Simulation summary

| crystal | space group | functional | result |
|---|---|---|---|
| trigonal KLa2AuO4 | No. 164 | r2SCAN meta-GGA | net moment per formula unit 0.00 μB |
| orthorhombic Ag2CdGeS4 | No. 31 | r2SCANh | total spin moment 0.00 μB/formula unit |
| orthorhombic Ti2GeSi3 | No. 20 | r2SCAN meta-GGA | total magnetic moment per formula unit 0.00 μB |
| tetragonal CsCoTaTe4 | No. 82 | r2SCAN meta-GGA | magnetic moment 0.00 μB per formula unit |